Computed values

DFT (r2SCAN) gives Eu3SiO5 [I4/mcm] a conventional cell volume of 498.2 Å³ and a number of formula units Z of 4.
DFT (PBE) gives antifluorite sodium telluride a conventional cell volume of 394.7 Å³ and a number of atoms in the cell of 12.
r2SCAN+U+rVV10 gives monoclinic Br6CsMoTl2 [P21/c, #14] a conventional cell volume (20 atoms) of 695.2 Å³.
DFT (PBEsol) predicts that orthorhombic Al4Ni2W3 [C222, #21] has a conventional cell volume (Z = 2) of 253.3 Å³.
DFT-LDA predicts that tetragonal GeSi5 [I-4m2, #119] has a conventional cell volume (Z = 2) of 242.8 Å³.
hybrid DFT (HSE06) predicts that tetragonal MoNi [P4/nmm, #129] has a conventional cell volume of 51.88 Å³ and a number of atoms in the cell of 4.
DFT (r2SCAN) gives cubic InSiV6 [Pm-3, #200] a conventional cell volume of 112.6 Å³, a number of formula units Z of 1 and a volume per atom of 14.08 Å³.
DFT (r2SCAN) gives trigonal Ge4Si5Sn3 [P31m, #157] a conventional cell volume (12 atoms) of 293.2 Å³ and a volume per atom of 24.44 Å³.
DFT (PBEsol) predicts that tetragonal Cd5S3Te2 [I-4m2, #119] has a conventional cell volume of 563.5 Å³, a number of atoms in the cell of 20 and a volume per atom of 28.18 Å³.
r2SCAN+rVV10 predicts that RaCa2Bi2 [Cmc21] has a conventional cell volume of 769.0 Å³, a number of atoms in the cell of 20 and a volume per atom of 38.45 Å³.
DFT (PBEsol) gives simple cubic Bi [Pm-3m] a conventional cell volume of 33.51 Å³, a number of atoms in the cell of 1 and a volume per atom of 33.51 Å³.
vdW-DF3-opt2 predicts that tetragonal Cu2In2TiZn2Zr [P-4m2, #115] has a conventional cell volume of 130.3 Å³, a number of formula units Z of 1 and a volume per atom of 16.29 Å³.